{"formula": "WRuB6", "sg": "No. 44", "xc": "Meep, on r2SCAN", "wire-grid extinction ratio (ER) at λ = 248 nm [dB]": 32.9, "optical transmission through the wire-grid polarizer (WGP) at 248 nm [%]": 45}
{"formula": "alpha-arsenic", "case": "gap: HSE06, wavelength: 248, period: 100, width: 30, height: 150", "xc": "Meep, on r2SCAN", "wire-grid extinction ratio (ER) at λ = 248 nm [dB]": 21.6, "optical transmission through the wire-grid polarizer (WGP) at 248 nm [%]": 53}
{"formula": "Sr3Fe2MoO9", "sg": "No. 12", "xc": "Meep, on r2SCAN with the gap of HSE06", "wire-grid extinction ratio (ER) at λ = 248 nm [dB]": 37.9, "optical transmission through the wire-grid polarizer (WGP) at 248 nm [%]": 37}
{"formula": "Y4Si3", "sg": "No. 220", "xc": "Meep, on r2SCAN", "wire-grid extinction ratio (ER) at λ = 248 nm [dB]": 27.0, "optical transmission through the wire-grid polarizer (WGP) at 248 nm [%]": 45}
{"formula": "BiAs (bismuth arsenide)", "sg": "No. 160", "xc": "Meep, on r2SCAN+D4", "wire-grid extinction ratio (ER) at λ = 248 nm [dB]": 15.9, "optical transmission through the wire-grid polarizer (WGP) at 248 nm [%]": 44}